Computed values

According to r2SCAN, Lu2ZrO5 (P-1) has a density of 8.25 g/cm³, an energy above competing phases of 40 meV/atom and a cohesive energy of 7.36 eV/atom.
At the r2SCAN level, La2Ni4GaSb3 (P-4m2) shows a density of 8.13 g/cm³.